DFT results

| Crystal | Space group | Method | Result |
|---|---|---|---|
| Sr4SnN4 | P-1 | HSEsol | volume of the unit cell 336.4 Å³; number of formula units Z 2; volume per atom 18.69 Å³ |
| Zn<sub>2</sub>BeSe<sub>2</sub>Te | No. 156 | DFT-HSE06 | volume of the unit cell 137.2 Å³; number of atoms in the cell 6; volume per atom 22.87 Å³ |
| CoFeNbSi | No. 216 | DFT-PBEsol | volume of the unit cell 195.5 Å³; number of atoms in the cell 16 |
| ScRhTe | F-43m | r2SCANh | volume of the unit cell 245.2 Å³; number of atoms in the cell 12 |
| Ga<sub>2</sub>InMgBa | No. 119 | DFT-r2SCAN | volume of the unit cell 254.0 Å³; number of atoms in the cell 10 |
| TaAlCa<sub>2</sub>O<sub>6</sub> | No. 148 | DFT-HSE06 | volume of the unit cell (hexagonal axes) 333.0 Å³; number of atoms in the cell 30; volume per atom 11.10 Å³ |
| Y2GeTe4 | Fd-3m | r2SCAN+rVV10 | volume of the unit cell 1986 Å³; number of formula units Z 8 |
| Al<sub>3</sub>Hf<sub>3</sub>C<sub>5</sub> | No. 194 | DFT-PBEsol | volume of the unit cell 258.2 Å³; number of atoms in the cell 22 |
| NiRbAsCl<sub>6</sub> | No. 149 | r2SCAN+U+rVV10 | volume of the unit cell 253.8 Å³; number of atoms in the cell 9 |
| CsCl-type ZnY | - | DFT-PBEsol | volume of the unit cell (2 atoms) 43.61 Å³ |
| Cu3Ge | Pm-3m | DFT-r2SCAN | volume of the unit cell (Z = 1) 49.53 Å³ |
| MnFeNi2 | Pmm2 | MACE-MPA-0 (machine-learned potential) | volume of the unit cell (12 atoms) 139.4 Å³ |
| HfZrGe2O8 | Cm | optB88-vdW | volume of the unit cell 300.5 Å³; number of formula units Z 2; volume per atom 12.52 Å³ |
| GaMo<sub>3</sub>Si<sub>5</sub> | No. 62 | DFT-r2SCAN | volume of the unit cell (36 atoms) 516.6 Å³ |
| Co2Ge3Sn | Aem2 | DFT-r2SCAN | volume of the unit cell (24 atoms) 367.3 Å³ |
| ZrTi<sub>2</sub>CaO<sub>6</sub> | No. 225 | DFT-PBEsol | volume of the unit cell 446.7 Å³; number of formula units Z 4 |
| gallium(III) sulfide | No. 8 | DFT-PBEsol | volume of the unit cell 467.7 Å³; number of formula units Z 4 |
| Co<sub>2</sub>FeScC | No. 123 | rev-vdW-DF2 | volume of the unit cell (Z = 1) 54.51 Å³; volume per atom 10.90 Å³ |
| cesium lead chloride | No. 11 | r2SCAN+rVV10 | volume of the unit cell (Z = 2) 343.6 Å³ |
| Ta3Nb4Co6 | R-3m | DFT-PBEsol | volume of the unit cell (hexagonal axes, 39 atoms) 538.1 Å³; volume per atom 13.80 Å³ |
| Zr<sub>4</sub>Rb<sub>5</sub>F<sub>21</sub> | No. 4 | r2SCAN+rVV10 | volume of the unit cell 968.4 Å³; number of atoms in the cell 60 |
| Ti<sub>2</sub>PtTe<sub>4</sub> | No. 10 | r2SCAN+rVV10 | volume of the unit cell (Z = 4) 737.2 Å³ |
| Ga<sub>3</sub>Rh<sub>2</sub>Mg | No. 65 | DFT-r2SCAN | volume of the unit cell (12 atoms) 209.8 Å³ |
| ScLa<sub>3</sub>I<sub>4</sub>Br<sub>4</sub> | No. 8 | r2SCAN+D3(BJ)-ATM | volume of the unit cell 876.9 Å³; number of atoms in the cell 24 |